| Compound | Space group | Theory | Remark | Result |
|---|---|---|---|---|
| barium yttrium nitride (Ba$_3$YN$_3$) | Cmc2$_1$, no. 36 | DFT (r2SCAN) | - | total magnetic moment 0.00 μB/formula unit |
| PdNi3 | Cmmm | DFT (r2SCAN) | another spin order may be lower | magnetic moment 2.6 μB/formula unit |
| cubic Pt$_3$Al | - | DFT (r2SCAN) | - | net magnetic moment 0.00 μB per formula unit |
| beryllium tungsten nitride (Be$_3$WN$_4$) | P6$_3$mc, no. 186 | r2SCAN+rVV10 | - | net magnetic moment 0.00 μB/formula unit |
| TiHg | Pmma | r2SCAN+SOC | another spin order may be lower | net moment per formula unit 1.36 μB |
| cesium potassium lanthanum oxide (CsKLa$_2$O$_4$) | Pm, no. 6 | DFT-PBEsol | - | total spin moment per formula unit 0.00 μB |
| indium sesquiselenide | R3m, no. 160 | DFT (r2SCAN) | - | magnetic moment 0.00 μB/formula unit |
| lanthanum titanium iron oxide (La$_2$TiFeO$_6$) | P4/mmm, no. 123 | hybrid DFT (HSE06) | doubtful: the run may have ended in a false, metastable or unconverged electronic or spin state; another spin order may be lower | total spin moment 1.59 μB/formula unit |